Simulation summary

With r2SCAN, we obtain for Ba2Rh2In3 [C2/m] a volume of the unit cell (14 atoms) of 370.0 Å³.

Calculations on WTi2SnS8 [C2/m] with PBEsol yield a volume of the unit cell of 489.1 Å³ and a number of atoms in the cell of 24.

Calculations on Sr2HfSnO6 [P4/mmm] with LDA yield a volume of the unit cell (Z = 1) of 132.3 Å³ and a volume per atom of 13.23 Å³.

With GFN1-xTB (tight binding), we obtain for hexagonal diamond Sn a volume of the unit cell of 138.1 Å³ and a number of atoms in the cell of 4.

Calculations on Ba2ZnGe [Amm2] with MACE-MPA-0 (machine-learned potential) yield a volume of the unit cell (Z = 2) of 278.0 Å³.

With r2SCAN, we obtain for Au2AgSn [Fm-3m] a volume of the unit cell (Z = 4) of 308.5 Å³.

With PET-OMat-S (machine-learned potential), we obtain for MnTe [P63/mmc] (remark: doubtful: it relaxed to a cell whose proportions differ from the given one's by over 8%) a volume of the unit cell of 93.02 Å³ and a number of atoms in the cell of 4.

Calculations on MgW2MoN6 [P63/mmc] with r2SCAN yield a volume of the unit cell of 191.2 Å³, a number of atoms in the cell of 20 and a volume per atom of 9.560 Å³.

Calculations on InB3N2P2 [Amm2] with PET-MAD-S 1.6 (machine-learned potential) yield a volume of the unit cell (16 atoms) of 195.9 Å³ and a volume per atom of 12.25 Å³.

Calculations on Pb2MgF6 [Imm2] with HSE06 yield a volume of the unit cell of 256.0 Å³ and a number of formula units Z of 2.

With r2SCAN, we obtain for BaCdPF [P4/nmm] a volume of the unit cell of 180.1 Å³, a number of formula units Z of 2 and a volume per atom of 22.51 Å³.

With r2SCAN+rVV10, we obtain for TaAu [P4/mmm] a volume of the unit cell of 34.22 Å³ and a number of formula units Z of 1.

Calculations on RbCo2O4 [Pmmn] with r2SCAN+U yield a volume of the unit cell (28 atoms) of 362.9 Å³ and a volume per atom of 12.96 Å³.

With PBEsol, we obtain for CaCu2SiS4 [I-42m] a volume of the unit cell (16 atoms) of 306.2 Å³ and a volume per atom of 19.14 Å³.

With rev-vdW-DF2, we obtain for Ca4BiO4 [I4/mmm] a volume of the unit cell (18 atoms) of 290.3 Å³ and a volume per atom of 16.13 Å³.

With Stillinger-Weber (force field), we obtain for ordered Hg0.5Zn0.5Te [R3m] a volume of the unit cell (hexagonal axes, 12 atoms) of 370.6 Å³.